Computed values

RbAcSeTe in R3m, No. 160 by r2SCAN => cell volume V (hexagonal axes, Z = 3) 481.9 Å³, volume per atom 40.16 Å³
Lu₁₂Mo₄Fe₁₈CoAl in P3̄m1, No. 164 by r2SCAN => unit-cell volume 590.0 Å³, number of atoms in the cell 36
Li2ZnSiSe4 in Pmn21 by r2SCAN+rVV10 => conventional cell volume 356.6 Å³, number of formula units Z 2
InGaAsSb in P4mm by r2SCAN => unit cell volume 104.0 Å³, number of atoms in the cell 4
Ti₃B₂Si in P6₃/mmc, No. 194 by CHGNet 0.3.0 (machine-learned potential) => unit cell volume (Z = 2) 156.9 Å³
Sr₂TiTa₂WO₁₂ in P3, No. 143 by HSE06 => conventional cell volume (Z = 1) 254.5 Å³
CaCo₂O₄ in Pmmn, No. 59 by r2SCAN+U => conventional cell volume (Z = 4) 299.0 Å³, volume per atom 10.68 Å³
LaZn3 in Pmmn by r2SCAN => cell volume (8 atoms) 166.2 Å³